Computed values

compound	symmetry	case	functional	remark	result
Cu$_{3}$CdCl$_{8}$	C2/m	-	HSE06	-	largest sphere-integrated Cu moment magnitude 0.67 μ_B; largest sphere-integrated Cl moment magnitude 0.14 μ_B
Sn$_{7}$F$_{16}$	C2/c	-	r2SCAN+rVV10	-	elastic modulus c$_{46}$ -0.7 GPa
Sc$_{4}$FeAg$_{3}$	P4/mmm	-	r2SCAN	-	electric field gradient (EFG) V$_{zz}$ at iron nuclei 1.30 ×10²¹ V/m²; η of the EFG at Fe 0.00
FeCo$_{2}$Pd	P4/mmm	in the unit cell of FeCo$_{2}$Ni	PBEsol	doubtful	DOS within ~0.2 eV of E$_{F}$ 0.950 states/eV per atom; spin polarisation near the Fermi level -36.78 %